Computed values

formula	space group	method	result
MnTi₆Ge	Pmna	r2SCAN	cell volume V 258.7 Å³; number of formula units Z 2
SnSrNa₂Br₆	R3	MACE-MPA-0 (machine-learned potential)	cell volume V (hexagonal axes, 30 atoms) 1033 Å³
GaMgTe₂I	P2/m	PBEsol	cell volume V (Z = 1) 156.7 Å³
Cd₂Mg₂S₃Se	Cmmm	PBE	cell volume V 323.2 Å³; number of atoms in the cell 16
Ga₂Au₂C₃	R3m	PBEsol	cell volume V (hexagonal axes, 21 atoms) 291.8 Å³; volume per atom 13.90 Å³
CdMg₃Se₄	P-43m	r2SCAN+rVV10	cell volume V 212.5 Å³; number of formula units Z 1
NdNi4Cu	Cmmm	PBEsol	cell volume V (12 atoms) 161.7 Å³; volume per atom 13.48 Å³
AgCuNi₂Ti₈	I4/mmm	EAM (force field)	cell volume V (24 atoms) 388.3 Å³
Zn2Sn2Bi2PAs	P1	HISS	cell volume V 226.5 Å³; number of formula units Z 1
InNb₃	P4/mmm	r2SCAN	cell volume V 75.40 Å³; number of formula units Z 1
SrH4O2Cl2	C2/m	MS0	cell volume V (18 atoms) 314.5 Å³; volume per atom 17.47 Å³
YB2	Cmcm	HSE06	cell volume V 167.1 Å³; number of atoms in the cell 12
ZnBa₃O	Pm-3m	LDA	cell volume V 151.1 Å³; number of formula units Z 1; volume per atom 30.23 Å³
ZnCuPdSc	F-43m	MACE-MPA-0 (machine-learned potential)	cell volume V 252.0 Å³; number of formula units Z 4
Au₂CuPt₂Ba	Cccm	PBEsol	cell volume V 464.0 Å³; number of atoms in the cell 24; volume per atom 19.33 Å³
CrMoN2	P4/mmm	PBEsol	cell volume V (4 atoms) 37.13 Å³; volume per atom 9.281 Å³